Calculated properties

A Se vacancy in W3Se4S2 [P-6m2] (2g (0, 0, 0.4), in the defect's most favourable growth limit) was studied in r²SCAN+rVV10 with HSE06 band edges (remark: The perfect crystal gains by a distortion that a defect or a carrier set off in another calculation, so it is probably unstable at 0 K, and these numbers are for the undistorted form), where its E_form at the VBM (q = 0) equals 1.93 eV, its E_form at the VBM (q = -1) equals 3.26 eV and its E_form at the VBM (q = -2) equals 4.68 eV. FrH2AsO4 [Fdd2] was studied in r2SCAN meta-GGA, where its H 1s PDOS per atom integrated over occupied states equals 0.3, its centre of gravity of the occupied H 1s states with respect to the top of the valence band equals -6.38 eV, its As 4s PDOS per atom integrated over occupied states equals 0.6, its centre of gravity of the occupied As 4s states with respect to the top of the valence band equals -8.33 eV, its As 4p PDOS per atom integrated over occupied states equals 1.2 and its centre of gravity of the occupied As 4p states with respect to the top of the valence band equals -4.24 eV. Within PET-MAD-S 1.6 (machine-learned potential), MgGaAl [I4mm] is found to have a formation energy per atom of 0.0 eV atom⁻¹. Within r2SCAN meta-GGA, LaScPd6 [P4/mmm] is found to have a bare intraband plasma frequency ħω_p of 3.92 eV, a lowest plasmon energy of 9.70 eV, a solar absorptance of an opaque sample of 50 %, a visible light transmittance of a 10 nm film of 16 %, a width of the photon-energy range with hyperbolic dispersion of 0.00 eV and an average interband dielectric loss factor ε″ over the 800–2500 nm band of 8.4. Within PET-OMat-S (machine-learned potential), Ta7W [C2/m] (+4.5% shear strain between [010] and [001]) is found to have a total energy per atom referenced to zero strain of 5.114 meV per atom and a shear stress component of 2.073 GPa. V2SiO5 [Fddd] (300 K) was studied in r²SCAN+U, where its κph equals 13 W m⁻¹ K⁻¹, its monoisotopic lattice thermal conductivity equals 13 W m⁻¹ K⁻¹, its κL at 100 nm grain size equals 9.7 W m⁻¹ K⁻¹, its thermal diffusivity of the lattice equals 5.2 mm²/s, its constant-volume volumetric heat capacity ρc_v equals 2.53 MJ/(m³ K) and its heat-capacity-weighted anharmonic linewidth-to-frequency ratio in percent equals 1.4. BaPdAs [P-6m2] was studied in r²SCAN+rVV10, where its optical reflectivity R at 450 nm equals 40 %, its optical reflectivity R at 550 nm equals 51 %, its optical reflectivity R at 633 nm equals 46 % and its optical reflectivity R at 650 nm equals 42 %. SrAl2Te2Se2 [Pnc2] was studied in GGA-PBEsol, where its lowest zone-center optical phonon frequency (negative if imaginary) equals 40.49 cm^-1, its orientationally averaged electronic relative permittivity εr,∞ equals 6.771 and its mean long-wavelength refractive index equals 2.602.